Crystal  Symmetry  Method  Result
BaSn3Te4  Cmmm  HSE06 + SOC  intrinsic conductivity per unit relaxation time (σ/τ) at room temperature 0.00018 ×10¹⁸ per Ω m s; intrinsic conductivity per unit relaxation time (σ/τ) at T = 600 K 0.033 ×10¹⁸ per Ω m s; intrinsic conductivity per unit relaxation time (σ/τ) at T = 900 K 0.31 ×10¹⁸ per Ω m s
La2ZnSnS5 (lanthanum zinc tin sulfide)  Cmc2_1, no. 36  HSE06 + SOC  σ_aa/τ at zero doping and T = 600 K 0.00018 ×10¹⁸ per Ω m s; σ_aa/τ at zero doping and T = 900 K 0.011 ×10¹⁸ per Ω m s; σ_b/τ (undoped, 600 K) 0.00010 ×10¹⁸ per Ω m s; σ_b/τ (undoped, 900 K) 0.0059 ×10¹⁸ per Ω m s; intrinsic c-axis conductivity per unit relaxation time (σ_c/τ) at T = 600 K 0.00014 ×10¹⁸ per Ω m s; intrinsic c-axis conductivity per unit relaxation time (σ_c/τ) at T = 900 K 0.0091 ×10¹⁸ per Ω m s